r²SCAN with HSE06 band edges run on CaAl₂O₄ (P2₁/c, No. 14), Ho_Ca, Wyck. 4e, frac. coords [0.47, 0.24, 0.15] (remark: further charges may be stable; 4f levels left out) finished: ε(+/0) − E_v = 5.80 eV, E_c − ε(+/0) = 0.46 eV
r²SCAN+SOC run on high-pressure orthorhombic FeP₄, electron carriers (remark: The undoped crystal's own electrons and holes change the coefficient by 10 μV/K or more up to 10¹⁸ per cm³ at 900 K, and the second set's often at heavier doping and lower temperature too. Those values hang on the gap, and on giving electrons and holes the same relaxation time. r2SCAN usually makes a gap too narrow. HSE06 gives these bands a gap of 1.81 eV) finished: (PF/τ)_max (300 K) = 24 ×10¹⁰ W/(m K² s), (PF/τ)_max (600 K) = 62 ×10¹⁰ W/(m K² s), (PF/τ)_max (900 K) = 86 ×10¹⁰ W/(m K² s)
spin-polarised G0W0@r²SCAN (with r²SCAN+U's spin-orbit coupling added) run on CuV₂O₆ (P1̄, No. 2), start: r²SCAN finished: G0W0 quasiparticle band gap including spin-orbit coupling (r2SCAN starting point) = 2.72 eV, CBM spin splitting (G0W0+SOC, r²SCAN starting point) = 0.00 eV, energy of the lowest unoccupied d level above the conduction band minimum (G0W0 on r2SCAN, with SOC) = 0.00 eV
DFT-HSE06 run on CaYC₄ (Cmmm, No. 65), [001] axis strained uniaxially by +3% finished: lowest q = 0 optical phonon frequency ν_opt (minus sign if imaginary) = 96.90 1/cm
DFT-HSE06 run on Mn₂(PO₄)(P₂O₇) (P1̄, No. 2) finished: maximum absolute local magnetic moment on Mn (atomic-sphere integration) = 3.28 μB
PBEsol+SOC run on bcc Fe (Im3̄m, No. 229), biaxial ε_∥ = +1%, (110) plane finished: near-Fermi-level density of states (DOS, window half-width ≈ 0.2 eV) = 0.952 states/eV per atom, maximum local spin moment = 2.099 μB, maximum absolute local orbital moment = 0.045 μB; vs lab value: unstrained Fe (α, Im-3m): ordered moment 2.175 μB (for Fe, 300 K, spin moment)
r²SCAN+rVV10 run on BiSc₅Te₄ (Immm, No. 71) (remark: metallic, and in good metals electrons carry most of the heat) finished: B/G ratio = 1.96, compressional wave velocity = 4.34 km s⁻¹, transverse wave speed c_T = 2.39 km s⁻¹, average elastic wave velocity v_m = 2.66 km s⁻¹, characteristic Debye temperature Θ = 269 K, minimum lattice contribution to the thermal conductivity = 0.59 W/m-K
r²SCAN+rVV10 run on C₂₈H₂₆N₄S₄ (P1̄, No. 2) finished: effective electron mass at 14° to the a* axis = 7.8 mₑ, conduction-band effective mass at 12° to the b direction = 28 mₑ
r²SCAN+rVV10 and r²SCAN run on Ba₆Te₃Se₂S (C2/m, No. 12) finished: frequency of the strongest IR mode = 111 1/cm, intensity of the strongest IR band = 388 km/mol, total integrated IR intensity = 2423 km/mol, max. polar LO freq. = 192 1/cm
DFT-r2SCAN run on NbGeP (P4/nmm, No. 129) finished: lowest q = 0 optical phonon frequency ν_opt (minus sign if imaginary) = 106.1 1/cm
r²SCAN+rVV10 run on a-TaTiAlOx (Ta:Ti:Al = 50:29:21) (remark: a learned potential made the glass) finished: mean Z*_Al = 3.29 e, mean Z*_O = -2.36 e, mean Z*_Ta = 5.95 e, mean Z*_Ti = 4.87 e
DFT-PBEsol run on FrKCl2 (R-3m) finished: heat of formation = -1.95 eV per atom
DFT-r2SCAN run on TiTaNi (Fmmm, No. 69) finished: imaginary dielectric function ε_2 (interband only) at 3 eV = 17, imaginary dielectric function ε_2 (interband only) at 5 eV = 9.8
DFT-r2SCAN run on Ca₄GeSb (P4/mmm, No. 123) finished: ħω_p (intraband, unscreened) = 2.49 eV, position of the lowest plasmon resonance = 0.83 eV, above-plasmon transparency window width = 0.39 eV, fraction of incident sunlight absorbed by an opaque specimen = 70 %, fraction of daylight transmitted by a 10-nm-thick film = 53 %, width of the energy range where the principal components of Re ε differ in sign = 0.00 eV
r²SCAN+rVV10 run on NiSi₂(110)–ML MoSSe (Se side down) interface finished: W_ad (unrelaxed) = 0.366 J/m2, height of the monolayer above the substrate surface = 3.342 Å, contact work function = 5.034 eV, vacuum level with the sheet relative to that without it = 0.554 eV
r²SCAN+rVV10 run on C15H17NO2 (P-1) finished: mean net atomic charge of C from Bader analysis = 0.16 e, mean net atomic charge of H from Bader analysis = 0.08 e, mean net atomic charge of O from Bader analysis = -1.24 e, mean net atomic charge of N from Bader analysis = -1.33 e
r²SCAN with HSE06 band edges run on Sm2O2(CN2) (P-3m1), Zr on Sm's site finished: emission FWHM at room temperature for hole capture in charge state 0 = 0.64 eV
DFT-r2SCAN run on TaPdGe (Pnma, No. 62) finished: DOS at E_F with SOC = 0.50 per eV per atom
r²SCAN+rVV10 run on RhSe (Cmcm) finished: wavelength at the reflectance minimum = 640 nm, dip reflectivity R_dip = 34 %
DFT-r2SCAN run on HfTiSbAs (P-3m1) finished: ω_p = 2.32 eV, rms Fermi velocity ⟨v_F²⟩^(1/2) = 3.55 ×10⁵ m/s, ρ_0 × λ = 35.1 ×10⁻¹⁶ Ω m², plasma frequency along the direction where it is lowest = 1.93 eV, maximum Drude plasma frequency = 2.50 eV, figure of merit ρλ along the optimal transport axis = 30.5 ×10⁻¹⁶ Ω m²
r²SCAN+U run on BiFe₂SbO₈ (P2, No. 3) finished: largest atomic magnetic moment = 4.01 μB, net magnetization = 0.00 T, E(lowest non-FM order) − E(FM) = -42.2 meV per magnetic atom
r²SCAN+rVV10 run on SrAl₂Sb₂ (R3̄m, No. 166), 300 K finished: phonon thermal conductivity along the a axis = 11 W/m-K, lattice contribution to the b-axis thermal conductivity = 11 W/m-K, c-axis phonon thermal conductivity k_ph = 8.9 W/m-K
MACE-MPA-0 (machine-learned potential) run on Nb₂ZnAl₃ (R3̄m, No. 166) (remark: without LO-TO splitting) finished: highest Γ-point phonon frequency = 522 1/cm
r²SCAN+rVV10 run on CsCu₃S₂ (P3̄m1, No. 164) finished: rms atomic displacement of cesium per Cartesian direction at 0 K = 0.050 Å, rms atomic displacement of copper per Cartesian direction at 0 K = 0.055 Å, rms atomic displacement of sulfur per Cartesian direction at 0 K = 0.057 Å
EAM (force field) run on Ti3Ni13 (P-6m2) finished: compression modulus = 148 GPa
HSE06+SOC run on CsSn₂Cl₅ (I4/mcm, No. 140), free holes finished: absolute Seebeck coefficient S(T = 600 K) at doping level N = 1e+18 cm⁻³ = 757 uV/K, absolute Seebeck coefficient S(T = 600 K) at doping level N = 1e+19 cm⁻³ = 558 uV/K, absolute Seebeck coefficient S(T = 600 K) at doping level N = 1e+20 cm⁻³ = 360 uV/K, absolute Seebeck coefficient S(T = 600 K) at doping level N = 1e+21 cm⁻³ = 165 uV/K
r²SCAN+rVV10 run on C₁₅H₁₂ClNO₅ (P1̄, No. 2) finished: hole mass along an axis tilted 6° from [111̄] = 6.6 mₑ, m_h* (24° from a) = 9.1 mₑ
PET-MAD-S 1.6 (machine-learned potential) run on GaAl₃As₃Sb (Pmm2, No. 25) finished: lowest q = 0 optical phonon frequency ν_opt (minus sign if imaginary) = 64.36 1/cm, orientation-averaged phonon thermal conductivity at room temperature = 32.39 W/m-K, directionally averaged lattice thermal conductivity at room temperature without isotope scattering = 32.92 W/m-K
DFT-r2SCAN run on YMnRu (Imma) finished: real part ε_1 of the complex permittivity for 633 nm light = -3.6, dielectric loss factor ε″ at 633 nm wavelength = 22
DFT-r2SCAN run on AgAuTa2S4 (P-3m1) finished: C11 = 176 GPa, C12 = 45.4 GPa, C13 = 69.0 GPa, C33 = 328 GPa, C44 = 14.9 GPa, C14 = 0.1 GPa
DFT-r2SCAN run on Sc₃Sn (Pmmn, No. 59) finished: ρλ along the worst axis = 63.0 ×10⁻¹⁶ Ω m²
DFT-r2SCAN run on Li in an interfacial interstitial site of the GaAs/Ge(001) heterostructure, 1.55 × 10¹⁴ atoms per square centimeter finished: energy of segregation from the germanium interior to the interface = -0.11 eV, energy to transfer the dopant from the GaAs interior to the interface = -0.26 eV, partition energy ΔE_part (GaAs − Ge) = 0.15 eV